alpha-Ga5Fe6 by r2SCAN+DMFT at 600 K with a fixed double counting, paramagnetic, with an assumed rate for phonons → dc resistivity ρ at T = 600 K (DMFT) 172 μΩ cm, S (DMFT, 600 K) -4.6 μV/K